Computed values

crystal, space group, method, result
Al₂Ni₂PtCo, P4mm, PET-OMat-S (machine-learned potential), unit cell volume 74.34 Å³; number of atoms in the cell 6
AmAlN₂, Fdd2, r2SCAN, unit cell volume (Z = 8) 433.6 Å³
Zr₂In₂Ag₂TeSe₅, Pm, r2SCAN, unit cell volume 319.6 Å³; number of formula units Z 1
Sn₂La₂ZnMg, Immm, SOGGA, unit cell volume 314.7 Å³; number of formula units Z 2
Pa₄SmNd₃O₁₆, P-4m2, r2SCAN, unit cell volume (24 atoms) 325.7 Å³
Ir₃Fe₅, Cmmm, r2SCAN, unit cell volume (16 atoms) 211.2 Å³
Zr₈Si, I4/mmm, r2SCAN, unit cell volume (18 atoms) 391.5 Å³; volume per atom 21.75 Å³
Na₆BrCl₅, C2/m, r2SCAN, unit cell volume 546.2 Å³; number of atoms in the cell 24; volume per atom 22.76 Å³
TiMnAl2, P4/mmm, PBEsol, unit cell volume (4 atoms) 56.88 Å³
Pb₅SSe₄, Immm, PBEsol, unit cell volume (20 atoms) 557.2 Å³; volume per atom 27.86 Å³
Ga₃Al₂P₄As, R3m, r2SCAN, unit cell volume (hexagonal axes) 623.8 Å³; number of atoms in the cell 30; volume per atom 20.79 Å³
GaInTa₄, C2/m, PBEsol, unit cell volume 212.3 Å³; number of atoms in the cell 12; volume per atom 17.69 Å³
Ga4PN3, P-43m, PBE, unit cell volume 110.6 Å³; number of formula units Z 1; volume per atom 13.83 Å³
Ga₂NiTa, I4/mmm, rev-vdW-DF2, unit cell volume (8 atoms) 117.6 Å³
SnTi₂O₆, C222, PBEsol, unit cell volume 376.2 Å³; number of atoms in the cell 18
PbSi₃C₂Ge₂, R3m, PET-OMat-S (machine-learned potential), unit cell volume (hexagonal axes) 406.4 Å³; number of atoms in the cell 24
ZrNb3, Fm-3m, r2SCAN, unit cell volume (Z = 4) 304.6 Å³
LaPd2P2, I4/mmm, r2SCAN, unit cell volume (10 atoms) 176.4 Å³; volume per atom 17.64 Å³
Ba₄GeP, P4/mmm, PET-MAD-S 1.6 (machine-learned potential), unit cell volume (6 atoms) 239.7 Å³; volume per atom 39.94 Å³
Ga₃AlSb₃As, Cm, r2SCAN, unit cell volume 438.3 Å³; number of atoms in the cell 16
NbBiSbSe₆, P-1, r2SCAN+rVV10, unit cell volume (36 atoms) 1027 Å³; volume per atom 28.54 Å³
MoHfO₅, Pmn2₁, PBEsol, unit cell volume (14 atoms) 197.0 Å³
InNH₂, R3m, PET-MAD-S 1.6+D3(BJ) (machine-learned potential), "unit cell volume (hexagonal axes, Z = 3) 162.2 Å³"
ZrTiO4, I41/a, SevenNet-0 (machine-learned potential), unit cell volume (24 atoms) 264.8 Å³
Ni₈PdPtFe₂, P2/m, PET-OMat-S (machine-learned potential), unit cell volume (Z = 1) 141.7 Å³; volume per atom 11.81 Å³
PbNaP, P6₃mc, rev-vdW-DF2, unit cell volume 162.5 Å³; number of formula units Z 2
magnesium metagermanate ilmenite, -, HSE06, "unit cell volume (hexagonal axes, 30 atoms) 290.1 Å³"
Ir₂CoY₂, Immm, r2SCAN, unit cell volume (Z = 2) 195.3 Å³
VTa₄Ge₃, I4/mcm, r2SCAN, unit cell volume 507.2 Å³; number of atoms in the cell 32; volume per atom 15.85 Å³
Cu2HgSnS2Se2, Fmm2, r2SCAN, unit cell volume 734.6 Å³; number of formula units Z 4
Nb₂ZrSc₇N₁₀, R-3m, r2SCAN, "unit cell volume (hexagonal axes, 60 atoms) 670.2 Å³; volume per atom 11.17 Å³"
iron phosphate (FePO₄), C2/c, r2SCAN+U, unit cell volume 640.8 Å³; number of formula units Z 8; volume per atom 13.35 Å³